DFT results

crystal	space group	method	result
antifluorite Mg2Sn	Fm-3m	revPBE	volume of the unit cell 324.4 Å³; number of atoms in the cell 12; volume per atom 27.03 Å³
ordered In0.5Ga0.5O	No. 156	PBE	volume of the unit cell (4 atoms) 70.70 Å³
niobium monoxide	No. 221	LAK	volume of the unit cell (Z = 3) 77.46 Å³; volume per atom 12.91 Å³
rutile zinc fluoride	-	PET-OMat-S (machine-learned potential)	volume of the unit cell (6 atoms) 73.38 Å³